RuMn2Cr (space group #123)
functional: r²SCAN + spin-orbit coupling
magnetic anisotropy constant K: 0.37 MJ/m³
MCA energy: 0.043 meV per magnetic atom
μ₀H_K: 1.1 T
dimensionless magnetic hardness (κ): 0.79
BH_max limit: 149 kJ/m³
spin-only magnetisation: 0.87 T